| Crystal | Space group | Method | Result |
|---|---|---|---|
| Co8NbZr3 | R3m | r²SCAN with spin–orbit coupling | magnetocrystalline anisotropy coefficient 0.50 MJ/m³; E_MAE 0.064 meV per magnetic atom; μ₀H_K 1.8 T; hardness parameter κ 1.17; theoretical limit of the magnetic energy product (BH)_max 92 kJ/m³; spin contribution to the magnetization 0.68 T |
| Ni6Rh5Pt | Immm | r²SCAN with spin–orbit coupling | magnetocrystalline anisotropy coefficient 3.11 MJ/m³; E_MAE 0.27 meV per magnetic atom; μ₀H_K 9.6 T; hardness parameter κ 2.42; theoretical limit of the magnetic energy product (BH)_max 132 kJ/m³; spin contribution to the magnetization 0.82 T |
| Bi2Hf6Mn | P-62m | r²SCAN with spin–orbit coupling | magnetocrystalline anisotropy coefficient 1.66 MJ/m³; E_MAE 2.0 meV per magnetic atom |
| CrRu3Si2 | P4/mmm | r²SCAN with spin–orbit coupling | magnetocrystalline anisotropy coefficient 0.64 MJ/m³; E_MAE 0.31 meV per magnetic atom |
| FePt6Sn | P4/mmm | r²SCAN with spin–orbit coupling | magnetocrystalline anisotropy coefficient -0.66 MJ/m³; E_MAE -0.51 meV per magnetic atom |
| Co8LaMg3 | R3m | r²SCAN with spin–orbit coupling | magnetocrystalline anisotropy coefficient 0.98 MJ/m³; E_MAE 0.13 meV per magnetic atom; μ₀H_K 3.1 T; hardness parameter κ 1.38; theoretical limit of the magnetic energy product (BH)_max 129 kJ/m³; spin contribution to the magnetization 0.81 T |
| Mn3Si4 | I4/mmm | r²SCAN with spin–orbit coupling | magnetocrystalline anisotropy coefficient 0.12 MJ/m³; spin contribution to the magnetization 0.13 T |
| MnNi3P4Y2 | P-4m2 | r²SCAN with spin–orbit coupling | magnetocrystalline anisotropy coefficient -0.17 MJ/m³; E_MAE -0.16 meV per magnetic atom |
| CoRu | Pmma | r²SCAN with spin–orbit coupling | magnetocrystalline anisotropy coefficient 0.84 MJ/m³; E_MAE 0.13 meV per magnetic atom |
| C2FeLa | P4_1 | r²SCAN with spin–orbit coupling | magnetocrystalline anisotropy coefficient -0.28 MJ/m³; E_MAE -0.099 meV per magnetic atom |
| CuSbV | I4/mmm | r²SCAN with spin–orbit coupling | magnetocrystalline anisotropy coefficient 0.23 MJ/m³; E_MAE 0.072 meV per magnetic atom |
| Cs2FeSe2 | Ibam | r²SCAN with spin–orbit coupling | magnetocrystalline anisotropy coefficient 0.14 MJ/m³; E_MAE 0.15 meV per magnetic atom; μ₀H_K 1.3 T; hardness parameter κ 1.56; theoretical limit of the magnetic energy product (BH)_max 15 kJ/m³; spin contribution to the magnetization 0.27 T |